Within PBEsol, LiClO4 in Pnma is found to have a unit cell volume (24 atoms) of 288.7 Å³ and a volume per atom of 12.03 Å³.